DFT results

Q: What does PBEsol+DMFT give for Ta3Cr [No. 223] (in the Mo3Cr lattice)?
A: The electronic specific heat coefficient is 20.268 mJ/(mol K²).

Q: What does PET-MAD corrected by optB86b-vdW, by thermodynamic integration give for α-AuSe?
A: The ΔH_fus (DFT-corrected potential) is 31.0 kJ/mol, the relative volume change upon melting from a DFT-corrected interatomic potential is -2.7 % and the temperature of fusion (T_fus) is 761 K.

Q: What does r2SCAN+rVV10 give for BaRhPtBi2 [No. 11]?
A: The ΔE_hull is 5 meV atom⁻¹, the E_coh is 4.46 eV per atom, the N(E_F) is 0.56 per eV per atom, the unrenormalised electronic heat capacity coefficient is 6.65 mJ/(mol K²), the ρ is 11.15 g/cm3 and the DFT+SOC formation energy is -0.549 eV per atom.

Task: estimate the r2SCAN result for Y2RuAl [No. 123].
Answer: ΔE_hull 88 meV atom⁻¹, E_coh 4.96 eV per atom, N(E_F) 0.47 per eV per atom, unrenormalised electronic heat capacity coefficient 4.40 mJ/(mol K²) and ρ 5.86 g/cm3